Be2NF [R-3m] / DFT-r2SCAN / net moment: 0.00 μB per formula unit
monoclinic gadolinium tungstate / DFT-r2SCAN (remark: the magnetic order is undecided) / magnetic moment: 14.00 μB/formula unit
ullmannite-type BiIrS / DFT-r2SCAN / net moment per formula unit: 0.00 μB
Sr4Dy4AgCu2AuTe6Se6 [Pm] / r²SCAN+rVV10 (remark: 4f moments left out) / total magnetic moment: 0.00 μB/formula unit
Sr3Pd3In [Cmcm, no. 63] / DFT-r2SCAN / net magnetic moment: 0.00 μB/formula unit
GeSi15S32 [I-4, no. 82] / B3LYP / total spin moment per formula unit: 0.00 μB
Ba2CaCu2Si2 [P-3m1] / r²SCAN+rVV10 / magnetic moment: 0.00 μB/formula unit
(SOF3)(BF4) [R3m, no. 160] / r²SCAN+D4 / net moment: 0.00 μB per formula unit